DFT results

r2SCAN meta-GGA run on BaLaPt₄Ge₄ (Pm) finished: unit cell volume = 202.5 Å³, number of atoms in the cell = 10, volume per atom = 20.25 Å³
GGA-PBEsol run on Mg₂GaBiO₆ (R3) finished: unit cell volume (hexagonal axes) = 330.3 Å³, number of formula units Z = 3
GGA-PBEsol run on InAlP2 (Pmc21) finished: unit cell volume (8 atoms) = 181.9 Å³
r2SCAN meta-GGA run on Li₆ZnO₄ (Cmcm) finished: unit cell volume = 397.8 Å³, number of formula units Z = 4
r2SCAN+U+rVV10 run on La₄PtO₈ (Cmmm) finished: unit cell volume = 372.1 Å³, number of formula units Z = 2, volume per atom = 14.31 Å³
PET-OMat-S (machine-learned potential) run on V6TaMn (Cmmm) finished: unit cell volume = 218.9 Å³, number of atoms in the cell = 16, volume per atom = 13.68 Å³
r2SCAN meta-GGA run on PbSn₃Te₃Se (Amm2) finished: unit cell volume = 513.5 Å³, number of atoms in the cell = 16
r2SCAN meta-GGA run on Ca₄Cu (C2/m) finished: unit cell volume = 714.6 Å³, number of atoms in the cell = 20